Computed values

When ordered Mg0.5Cd0.5Te (P3m1, trigonal) is calculated with r²SCAN+rVV10, the nearest-neighbour bond length d(Cd–Te) is 2.75 angstrom and the nearest-neighbour bond length d(Mg–Te) is 2.80 angstrom.
We ran r²SCAN on Ba5In (C2/m) and found that its shear modulus is 7.2 GPa, its E is 17.4 GPa, its Poisson ratio is 0.21, its crystal density is 3.88 g cm⁻³, its inverse volume compressibility is 9.6 GPa and its universal elastic anisotropy index is 0.53.
When a (001) slab of AgBi3O10P2 (P1, triclinic) (top layer O, then BiO, from the bulk band edges) is calculated with HSE06, the CBM depth below vacuum is 3.37 eV.
We ran r²SCAN+rVV10 on Bi4PdRh3Sr2 (P-4m2, tetragonal) and found that its absolute value of the nuclear quadrupole coupling constant of palladium is 59.1 MHz and its highest Pd NQR frequency is 17.7 MHz.